{"formula": "Cs2ThH2S4", "sg": "P-1", "xc": "PBEsol", "remark": "without LO-TO splitting", "maximum zone-center phonon frequency (no LO-TO splitting) [cm^-1]": 2502}
{"formula": "WZn3N4", "sg": "I-42m", "xc": "HISS", "remark": "without LO-TO splitting", "maximum zone-center phonon frequency (no LO-TO splitting) [cm^-1]": 950}